Simulation summary

SevenNet-l3i5 (machine-learned potential) gives LaSO (Cmce) a unit cell volume (Z = 8) of 471.7 Å³.
PBEsol predicts that MgZn2In2O6 (Cm) has a unit cell volume of 280.0 Å³ and a number of formula units Z of 2.
MACE-MPA-0 (machine-learned potential) predicts that rhombohedral NdOF (R-3m) has a unit cell volume (hexagonal axes, Z = 6) of 277.3 Å³.
r2SCAN predicts that Ag2CdSiSe3S (Cm) has a unit cell volume (Z = 2) of 396.3 Å³.
PBEsol predicts that hexagonal Al2Ni4ZrSc (P-6m2, #187) has a unit cell volume of 113.5 Å³ and a number of formula units Z of 1.
r2SCAN predicts that HfVN3 (P63/mmc) has a unit cell volume of 112.4 Å³, a number of formula units Z of 2 and a volume per atom of 11.24 Å³.
PBEsol gives tetragonal Mn3Nb2Zr (I4/mmm, #139) a unit cell volume of 344.2 Å³, a number of formula units Z of 4 and a volume per atom of 14.34 Å³.
r2SCAN+rVV10 gives orthorhombic SrRb2Br4 (Pbam, #55) a unit cell volume (Z = 2) of 537.0 Å³.
PET-OMat-S (machine-learned potential) predicts that monoclinic GeSi5 (P2/c, #13) has a unit cell volume (12 atoms) of 250.6 Å³.
r2SCAN+D3(BJ)-ATM gives trigonal WSi5C6 (P3m1, #156) a unit cell volume (Z = 1) of 128.3 Å³.
SevenNet-l3i5 (machine-learned potential) gives trigonal Ga2InScSe6 (P-3m1, #164) a unit cell volume (10 atoms) of 262.1 Å³.
PET-OMat-S (machine-learned potential) predicts that monoclinic PdCo3Te8 (C2/m, #12) has a unit cell volume of 570.9 Å³ and a number of atoms in the cell of 24.